First-principles data

At the HSE06 hybrid DFT level, AgCd2GaTe4 (space group I-42m) shows a unit-cell volume of 529.6 Å³ and a number of formula units Z of 2.
According to PET-OMat-S (machine-learned potential), MgO has a unit cell volume (Z = 4) of 77.12 Å³.
According to r2SCAN+rVV10, CsCl-type InY has a conventional cell volume (Z = 1) of 52.14 Å³ and a volume per atom of 26.07 Å³.
At the r2SCAN meta-GGA level, ordered LiCNTe0.5Se0.5 (space group P3m1) shows a volume of the unit cell (16 atoms) of 416.3 Å³.
At the GGA-PBEsol level, CdPbS2 (space group R-3m) shows a cell volume V (hexagonal axes, Z = 3) of 269.3 Å³.
At the GGA-PBE level, CdSc2PbO6 (space group P-6m2) shows a cell volume of 140.8 Å³, a number of atoms in the cell of 10 and a volume per atom of 14.08 Å³.
According to MACE-MPA-0 (machine-learned potential), ZrTiCuIn (space group P4mm) has a cell volume (4 atoms) of 73.02 Å³.
At the MACE-MPA-0 (machine-learned potential) level, AlNbO4 (space group I-4m2) shows a unit cell volume (12 atoms) of 143.7 Å³.